First-principles data

HgNa3K3F8 (space group R-3m) / DFT (r2SCAN) / nearest-neighbour Hg–F distance: 2.30 angstrom / nearest-neighbour Na–F distance: 2.36 angstrom / nearest-neighbour K–F distance: 2.62 angstrom
Mg2Ni21B6 (space group Fm-3m) / DFT (r2SCAN) / nearest-neighbour Ni–B distance: 2.06 angstrom / d_NN(Ni–Ni): 2.39 angstrom / nearest-neighbour Mg–Ni distance: 2.44 angstrom
MgTiRhGa (space group F-43m) / DFT (r2SCAN) / nearest-neighbour Mg–Ga distance: 2.69 angstrom / nearest-neighbour Mg–Ti distance: 2.69 angstrom / nearest-neighbour Ti–Rh distance: 2.69 angstrom
ThPt2 (space group I4/mmm) / DFT (r2SCAN) / d_NN(Pt–Pt): 2.87 angstrom / nearest-neighbour Th–Pt distance: 2.97 angstrom
NbMg2B6 (space group P6/mmm) / DFT (r2SCAN) / d_NN(B–B): 1.77 angstrom / nearest-neighbour Nb–B distance: 2.45 angstrom / nearest-neighbour Mg–B distance: 2.46 angstrom
ScSr2LiSi2 (space group Ibam) / DFT (r2SCAN) / nearest-neighbour Sc–Si distance: 2.72 angstrom / nearest-neighbour Li–Si distance: 2.82 angstrom / nearest-neighbour Sr–Si distance: 3.26 angstrom
SnPdP (space group P21/c) / DFT (r2SCAN) / nearest-neighbour Pd–P distance: 2.41 angstrom / nearest-neighbour Sn–P distance: 2.58 angstrom
Ag2Br2Cl (space group C2/c) / r2SCAN+rVV10 / nearest-neighbour Ag–Cl distance: 2.58 angstrom / nearest-neighbour Ag–Br distance: 2.69 angstrom
PuRbGeSe4 (space group P-1) / r2SCAN+rVV10 / nearest-neighbour Ge–Se distance: 2.33 angstrom / nearest-neighbour Pu–Se distance: 2.95 angstrom / nearest-neighbour Rb–Se distance: 3.36 angstrom
BaRb2Cs3I6 (space group C2/m) / r2SCAN+rVV10 / nearest-neighbour Ba–I distance: 3.50 angstrom / nearest-neighbour Rb–I distance: 3.61 angstrom / nearest-neighbour Cs–I distance: 3.77 angstrom
Y2Ge (space group P-62m) / DFT (r2SCAN) / nearest-neighbour Y–Ge distance: 2.94 angstrom
La4CaSb5 (space group Immm) / r2SCAN+rVV10 / nearest-neighbour La–Sb distance: 3.23 angstrom / nearest-neighbour Ca–Sb distance: 3.25 angstrom